First-principles data

Calculations on CaLa2N2 in #71 with r²SCAN yield a principal component of the electric field gradient at the calcium site of 4.21 ×10²¹ V/m², an asymmetry parameter η of the Ca EFG tensor of 0.19, a magnitude of e²qQ/h at the Ca site of 4.16 MHz, a frequency of the uppermost Ca NQR line of 0.888 MHz, a principal component of the electric field gradient at the lanthanum site of -10.9 ×10²¹ V/m² and an asymmetry parameter η of the La EFG tensor of 0.33. Calculations on PdCuZn6 in #166 with r²SCAN yield an atomic volume of 13.5 Å³/atom. With r2SCAN+rVV10, we obtain for RbNp2Br7 in #65 an atomic volume of 36.2 Å³/atom. With WC+SOC, we obtain for SbRh3 in Pm-3m a DOS near E_F (about ±0.2 eV) of 0.615 states/eV per atom and a mean Fermi speed of 3.076 10⁵ m/s. With HSE, we obtain for the calcium–silicon complex (CaZr–SiZr) in monoclinic ZrO2 (remark: the host may rearrange around Ca_Zr–Si_Zr(0); the host may rearrange around Ca_Zr(0)) a binding energy E_b (energy cost of separating the pair) for Ca_{Zr}^{0} + Si_{Zr}^{0} ⇌ (Ca_{Zr}-Si_{Zr})^{0} of 1.19 eV. With r²SCAN, we obtain for Sc3Au2Ga3 in #63 a hyperbolic spectral bandwidth Δ(ħω) of 0.00 eV and an average interband ε₂ between 800 and 2500 nm of 41. Calculations on CoPd2F9 in #5 with r2SCAN+U yield an opposite-spin valence band edge below the VBM of 1.12 eV and an energy separation between the spin-up and spin-down conduction band minima of 0.32 eV. With r2SCAN+rVV10, we obtain for C12H15N3O in #2 an effective mass of holes at 12° to the ac-plane normal of 2.3 m₀ and an effective mass of holes at 10° to the a-axis of 4.5 m₀. Calculations on the (112) surface of Ca2AuGa7 in P4mm (ending in 2 Ga over Ca2Ga4) with r²SCAN yield a vacuum work function of 4.07 eV. Calculations on a tellurium vacancy (VTe) in Cu2HgSiTeS3 in #8 with r2SCAN with HSE06 band edges yield a transition level ε(1-/0) measured from the VBM of 1.07 eV and a transition level ε(1-/0) measured down from the CBM of 0.14 eV. With r2SCAN + SOC, we obtain for ScHf2Co3 in #164 a magnetic anisotropy constant K of 0.55 MJ/m³, a MCA energy of 0.11 meV per magnetic atom, a magnetocrystalline anisotropy field μ₀H_A of 5.3 T, a dimensionless magnetic hardness (κ) of 3.19, an upper limit of the energy product of 13 kJ/m³ and a μ₀M_spin of 0.26 T. With WC, we obtain for ordered In0.25Al0.75P in #38 (-1% (100) biaxial strain) an atomic volume of 21.7 Å³/atom. With r²SCAN, we obtain for CsPuNbO6 in #74 a nearest-neighbour Nb–O distance of 1.95 Å, a nearest-neighbour Pu–O distance of 2.03 Å and a nearest-neighbour Cs–O distance of 3.31 Å. Calculations on oxygen-site fluorine (F_{O}) in Sr2BiV3O11 in #2 (Wyckoff position 2i (0.08, 0.26, 0.97), at the chemical potential limit that most favours the defect) with r2SCAN with HSE06 band edges yield an energy of formation for net charge +1 with the electron chemical potential at the VBM of -1.76 eV and an energy of formation for net charge 0 with the electron chemical potential at the VBM of 1.12 eV. Calculations on NH5VSe2O7 in P21/m with r2SCAN+U yield a 2p-projected electron count per N site in the occupied bands of 4.2, a DOS-weighted average of E − E_VBM over occupied N 2p states of -8.59 eV, a 1s-projected electron count per H site in the occupied bands of 0.4, a DOS-weighted average of E − E_VBM over occupied H 1s states of -8.55 eV, a 3d-projected electron count per V site in the occupied bands of 3.0 and a DOS-weighted average of E − E_VBM over occupied V 3d states of -3.18 eV. Calculations on Rb3LaAc2Te6 in #12 with r2SCAN shifted to the HSE06 gap + SOC yield a long-wavelength limit of the optical refractive index n_∞ of 2.34, an ion-clamped dielectric constant of 5.50, a refractive index at 589 nm of 2.59, a long-wavelength refractive-index anisotropy of 0.127, a Δn(589 nm) of 0.212 and a direct optical absorption onset E_onset at 1 μm⁻¹ of 2.61 eV.